Computed values

We ran hybrid DFT (HSE06) on MnOF in #6 and found that its calculated band gap is 0.00 eV. We ran SOGGA on Li3NbS2Se2 in Cmm2 (+0.8% biaxial strain in the (100) plane) and found that its calculated band gap is 2.46 eV. We ran hybrid DFT (HSE06) on CuVMo3S8 in #62 and found that its calculated band gap is 1.04 eV. When the Ta2Ru3IrAl2(110) surface in #99 (8.7 Å slab) is calculated with hybrid DFT (HSE06), the calculated band gap is 0.00 eV. When rock salt LuSe in #225 is calculated with DFT (r2SCAN), the calculated band gap is 0.00 eV. We ran r2SCAN+U+rVV10 on CrHP2O7·7H2O in #2 and found that its calculated band gap is 4.07 eV. We ran hybrid DFT (HSE06) on NaLi2TaO4 in #121 and found that its calculated band gap is 6.52 eV. We ran hybrid DFT (HSE06) on MgH4C4O6 in #23 and found that its calculated band gap is 6.22 eV. When ordered In0.5Al0.5P0.5As0.5 in #25 (-1.5% [001] uniaxial strain) is calculated with hybrid DFT (HSE06), the calculated band gap is 1.67 eV. We ran r2SCAN+rVV10 on CH3N3O2S in #2 (+3% [001] uniaxial strain, lateral dimensions fixed) and found that its calculated band gap is 4.49 eV. We ran hybrid DFT (HSE06) on Ta5C3P2 in R-3m (-1.5% uniaxial strain along [0001]) and found that its calculated band gap is 0.00 eV. We ran DD-r2SCANH with spin-orbit coupling on ordered MgTe0.75S0.25 in #25 and found that its calculated band gap is 3.29 eV. When CrP2Se6 in #146 is calculated with hybrid DFT (HSE06), the calculated band gap is 0.00 eV. When PdNb2O6 in C2/c is calculated with hybrid DFT (HSE06), the calculated band gap is 2.62 eV. When ordered Mg0.5Zn0.5P2 in #14 is calculated with hybrid DFT (HSE06), the calculated band gap is 1.58 eV. We ran PBE0 on Cs3RbOI2 in #71 ((001) in-plane biaxial strain of -1%) and found that its calculated band gap is 2.65 eV.